| Formula | Symmetry | System | Method | Remark | Result |
|---|---|---|---|---|---|
| HfZr3Ni2 intermetallic | P4mm, No. 99 | - | r2SCAN meta-GGA | - | electrons outside the atoms per formula unit 0.39 |
| Pu2S2Se | Immm, No. 71 | - | r2SCAN+rVV10 | - | energy of formation -1.98 eV/atom |
| F9RbTe2 | P-1, No. 2 | - | r2SCAN+rVV10 | - | field gradient Vzz (Rb) 2.68 ×10²¹ V/m²; field gradient's asymmetry (Rb) 0.86; quadrupole coupling size (Rb) 8.64 MHz; highest NQR line (Rb) 4.82 MHz |
| LaAu2Li2 intermetallic | I4/mmm, No. 139 | +1.6% biaxial strain in the (001) plane, other dimensions held | HISS+SOC | - | density of states within about 0.2 eV of the Fermi level 0.406 states/eV per atom |
| ScZrAl | P4/nmm | - | r2SCAN meta-GGA | - | mean Bader charge (Zr) 0.47 e; mean Bader charge (Al) -1.25 e |
| vaterite-type yttrium borate | C2/c, No. 15 | - | PBEsol, at the ground state's structure | - | estimated depth of Ce³⁺'s 5d level below the conduction band 0.96 eV |
| cubic LiH(100)/cubic CuI(100) interface | - | - | r2SCAN+rVV10 | - | work of separation 0.45 J/m²; shortest distance across 1.58 Å; interface dipole -1.67 eV |
| barium calcium chromium fluoride Ba2CaCr2F14 | P2/c, No. 13 | - | r2SCAN+U | - | volume 15.0 Å³/atom |
| NbRh2Zn intermetallic | P4/mmm, No. 123 | - | vdW-DF2 | - | density of states within about 0.2 eV of the Fermi level 0.893 states/eV per atom; mean Fermi velocity 4.398 10⁵ m/s; shear modulus (Hill average) 42.36 GPa; Young's modulus (Hill average) 115.8 GPa; elastic constant C11 185.8 GPa; elastic constant C12 121.7 GPa |
| CuNpO8Te2 | P-1, No. 2 | - | r2SCAN+rVV10 | - | electron mass (along c) 1.8 m_e; electron mass (at 18° from [1−10]) 14 m_e |
| elpasolite cesium sodium lanthanum chloride | Fm-3m, No. 225 | n-type conduction | r2SCAN + SOC | The electrons are so heavy that they may hop rather than move in bands, which the calculation assumes | Seebeck coefficient at 600 K (doping 1e+20 per cm³) -531 μV/K |
| a-HfO2-Ta2O5-Al2O3 (18.1 mol% Ta2O5 and 6.9 mol% Al2O3, balance HfO2) | - | - | r2SCAN+rVV10 | a learned potential made the glass; this method failed its lab check; its conductivities tend to be low | Allen-Feldman thermal conductivity at 300 K 0.780 W/(m K); thermal diffusivity at 300 K 0.319 mm²/s |
| aluminum lead phosphide AlPbP | P3m1, No. 156 | - | DFT-LDA | doubtful: it includes the strain energy of another functional's geometry | energy of formation -0.16 eV/atom |
| actinium chloride (AcCl3) | P6_3/m, No. 176 | substitutional Se on the Cl site | r2SCAN+rVV10 with HSE06 band edges | further charges may be stable | emission width at 300 K (electron capture at charge 0) 0.52 eV |
| rubidium potassium bromide Rb2K3Br5 | C2/m, No. 12 | - | r2SCAN+rVV10 | - | electron density of states mass 0.40 m_e; effective density of conduction states at 300 K 6.5e+18 per cm³; distance to the next conduction band 1.39 eV; hole mass 4.6 m_e; hole density of states mass 5.9 m_e; effective density of valence states at 300 K 3.6e+20 per cm³ |
| magnesium niobium nitride Mg2NbN3 | C2/c, No. 15 | - | MS2 | - | energy of formation -1.09 eV/atom |